First-principles data

When CaO₈TeZr₂ (space group Cmmm) (-1.5% biaxial strain in the (001) plane) is calculated with SevenNet-l3i5+D3(BJ) (machine-learned potential) (remark: without LO-TO splitting), the ω_max(Γ) is 807 cm^-1.

When GeI₃Tl (space group R3̄) (on the lattice of TlSnI3) is calculated with GGA-PBEsol (remark: without LO-TO splitting), the ω_max(Γ) is 152 cm^-1.